First-principles data

[TPSS] Pb6SnO8 in Fm-3m: volume of the unit cell = 1093 Å³, number of formula units Z = 4, volume per atom = 18.22 Å³
[r2SCAN meta-GGA] MgZr5 in Cmmm: cell volume V = 274.7 Å³, number of formula units Z = 2
[r2SCAN meta-GGA] hafnium monoboride in P21/m: cell volume V (4 atoms) = 51.62 Å³, volume per atom = 12.90 Å³
[SevenNet-0 (machine-learned potential)] Si3CGe2 in P3m1: cell volume V = 103.2 Å³, number of atoms in the cell = 6, volume per atom = 17.20 Å³
[PET-OMAD-S (machine-learned potential)] YAg in R-3m: conventional cell volume (hexagonal axes) = 137.8 Å³, number of atoms in the cell = 6
[r2SCAN meta-GGA] NbV2Rh3 in P4/mmm: unit cell volume = 84.80 Å³, number of formula units Z = 1, volume per atom = 14.13 Å³
[SevenNet-l3i5 (machine-learned potential)] TiTaNb2 in Pmmm: unit cell volume = 71.86 Å³, number of atoms in the cell = 4
[SevenNet-l3i5 (machine-learned potential)] MnP-type iron monophosphide: conventional cell volume = 90.46 Å³, number of atoms in the cell = 8
[DFT-LDA] CsKSe3 in Cmc21: unit cell volume = 607.7 Å³, number of formula units Z = 4, volume per atom = 30.38 Å³
[DFT (PBEsol)] CdO in P42/mnm: unit cell volume (8 atoms) = 135.7 Å³
[optB86b-vdW] HgZnSe2 in R3m: conventional cell volume (hexagonal axes) = 316.0 Å³, number of formula units Z = 3, volume per atom = 26.33 Å³
[r2SCAN meta-GGA] iron antimonate in P2/c: unit cell volume (Z = 2) = 148.2 Å³